When electrons in Sr5CaSe6 in C2/m is calculated with r2SCAN + spin-orbit coupling, the thermopower at 900 K for a doping level of 1e+18 cm⁻³ is -632 uV/K, the thermopower at 900 K for a doping level of 1e+19 cm⁻³ is -435 uV/K, the thermopower at 900 K for a doping level of 1e+20 cm⁻³ is -241 uV/K and the thermopower at 900 K for a doping level of 1e+21 cm⁻³ is -82 uV/K.
We ran PBEsol on rhombohedral thallium aluminum fluoride TlAlF₆ in R3̄, no. 148 and found that its lowest zone-center optical phonon frequency (negative if imaginary) is 128.3 cm^-1, its ⟨ε_∞⟩ is 2.546, its polarization-averaged long-wavelength refractive index is 1.596 and its optical anisotropy Δn (n_e − n_o) is 0.018.
When tetragonal MgHfZrAg intermetallic in P4mm, no. 99 is calculated with r2SCAN, the Fermi-level density of states g(E_F) in the presence of SOC is 0.36 per eV per atom.
We ran HSE06 + spin-orbit coupling on trigonal calcium magnesium arsenide CaMg₂As₂ in P3̄m1, no. 164 and found that its intrinsic σ/τ along the a axis at 900 K is 0.00012 ×10¹⁸ per Ω m s and its ratio of c-axis electrical conductivity to relaxation time at 900 K without doping is 7.6e-05 ×10¹⁸ per Ω m s.
We ran HSE06 on monoclinic lithium copper hafnium telluride Li₂Cu₂HfTe₄ in C2/m, no. 12 and found that its calculated band gap with SOC is 0.00 eV.
When orthorhombic magnesium iridium boride MgIr₄B₃ in Pmmm, no. 47 is calculated with r2SCAN, the real part of the dielectric constant at a wavelength of 633 nm is 4.3 and the ε″(633 nm) is 12.
We ran HSE06 on an O vacancy (V_O) in monoclinic I₂OTa in C2/m, no. 12 and found that its (2+/+) thermodynamic transition level above the valence band edge is 0.92 eV and its (2+/+) thermodynamic transition level below the conduction band edge is 0.76 eV.
When cubic MoCo₃ intermetallic in Pm3̄m, no. 221 is calculated with r2SCAN, the average DOS within approximately ±0.4 eV of the Fermi level is 0.749 states/eV per atom, the near-E_F spin polarization is 14.90 %, the highest zone-center phonon frequency of the computed cell is 282.7 cm^-1 and the highest spin moment of any atom is 0.528 μ_B.
We ran r2SCAN+U on monoclinic calcium lanthanum uranium oxide Ca₂LaUO₆ in Pc, no. 7 and found that its average partial charge on calcium by Bader partitioning is 1.59 e, its average partial charge on lanthanum by Bader partitioning is 2.12 e, its average partial charge on uranium by Bader partitioning is 2.75 e and its average partial charge on oxygen by Bader partitioning is -1.34 e.
We ran r2SCAN+U on tetragonal lithium thallium nickel fluoride LiTlNiF₆ in P4₂nm, no. 102 and found that its volume per atom is 12.3 A^3/atom.
When orthorhombic Sr₃IrCu intermetallic in Pmmn, no. 59 is calculated with r2SCAN, the mean Bader atomic volume of strontium is 23.6 Å3, the mean Bader atomic volume of iridium is 42.4 Å3 and the mean Bader atomic volume of copper is 38.7 Å3.
We ran r2SCAN+U on GaCrF5 in C2/c and found that its volume per atom is 12.8 A^3/atom.